Computed values

Task: estimate the r²SCAN+rVV10 result for monoclinic Hf3P4 (space group C2/m).
Answer: mass density 8.63 g/cm^3, cohesive energy 5.89 eV per atom and DOS at the Fermi level 0.333 per eV per atom

Task: estimate the r2SCAN result for orthorhombic HfPdAu (space group Cmmm).
Answer: unscreened Drude plasma energy 4.00 eV, minimum principal-axis bare plasma energy ħω_p,min 3.44 eV, lowest plasmon energy 11.42 eV, percentage of solar radiation absorbed by an opaque slab 55 %, luminous transmittance of a 10 nm thick film 32 % and width of the energy range where the principal components of Re ε differ in sign 0.00 eV

Q: What does r2SCAN give for tetragonal SrPd2Zn2 (space group I4/mmm)?
A: The mass density is 7.19 g/cm^3, the signed distance to the hull of all other phases (positive above) is 50 meV per atom, the cohesive energy is 3.15 eV per atom and the DOS at the Fermi level is 0.31 per eV per atom.

Q: What does r2SCAN give for Li2CeScSe4 (space group P2/m)?
A: The closest Sc–Se contact distance is 2.74 Å, the closest Li–Se contact distance is 2.77 Å and the closest Ce–Se contact distance is 2.93 Å.

Q: What does r2SCAN give for tetragonal Hf2Zr6Pd3Ag (space group P4/mmm)?
A: The width of the energy range where the principal components of Re ε differ in sign is 0.00 eV and the average interband ε₂ between 800 and 2500 nm is 36.

Task: estimate the the study of a defect (r²SCAN, along one configuration coordinate) result for N on O's site in CaAl12O19 (space group P63/mmc).
Answer: defect electron-phonon coupling strength (Huang-Rhys S) 19.8 and width of the acceptor-related luminescence band at room temperature 0.88 eV

Task: estimate the r2SCAN result for orthorhombic CaNbO3 (wavelength: 633, thickness: 10).
Answer: ΔR between polarizations at 633 nm 34 points

Q: What does r2SCAN give for wurtzite ZnTe (space group P63mc)?
A: The powder SHG coefficient is 27.6 pm/V, the maximum SHG coefficient d for parallel pump and harmonic polarizations is 59.9 pm/V and the Miller δ is 0.094 pm/V.

Q: What does r2SCAN give for tetragonal Ti4TaN4 (space group I4/m)?
A: The mass density is 7.44 g/cm^3, the cohesive energy is 6.79 eV per atom and the DOS at the Fermi level is 0.40 per eV per atom.

Task: estimate the r2SCAN result for CoRuSb4 (space group P2/m).
Answer: size of the spin moment per cobalt atom with spin-orbit interaction included 0.24 μB

Task: estimate the r²SCAN+rVV10 result for orthorhombic Ga4BiAs3 (space group Amm2).
Answer: αV/3 at room temperature 6.6 ppm/K, mean αL (300–1000 K) 7.2 ppm/K, full-QHA average linear expansion coefficient α at room temperature 6.8 ppm/K, mean Gruneisen coefficient γ(300 K) 0.79, isochoric temperature derivative of pressure at room temperature 1.3 MPa/K and volumetric expansion from zero-point vibrations relative to the static lattice 0.36 % of volume

Q: What does r2SCAN give for orthorhombic NaZnMoO4(OH) (space group Pnma)?
A: The wavenumber of the most intense infrared band is 3508 cm⁻¹, the infrared intensity IIR of the strongest IR-active phonon is 1471 km/mol, the total integrated IR intensity is 5876 km/mol and the wavenumber of the highest-lying longitudinal polar phonon is 3537 cm⁻¹.